Computed values

Formula & Symmetry & Theory & Result \\
\hline
YTaRh$_{2}$ intermetallic & P4/mmm & DFT (r2SCAN) & imaginary part of the interband dielectric function at 0.5 eV 47; imaginary part of the interband dielectric function at 0.75 eV 33; imaginary part of the interband dielectric function at 1 eV 31; imaginary part of the interband dielectric function at 1.25 eV 23; imaginary part of the interband dielectric function at 1.5 eV 18; imaginary part of the interband dielectric function at 2 eV 21 \\
Mg$_{2}$Al$_{2}$S$_{3}$Te$_{2}$ & P$\bar{3}$m1 & r²SCAN+D3(BJ) & volume per atom 23.8 Å^3/atom \\
lanthanum indium sulfide LaInS$_{3}$ & P2$_{1}$/m & r²SCAN+rVV10 & computed bandgap energy 2.25 eV \\
BiIr4S8 & C2/m, monoclinic & DFT (r2SCAN) & stiffness matrix element C$_{46}$ 14.2 GPa \\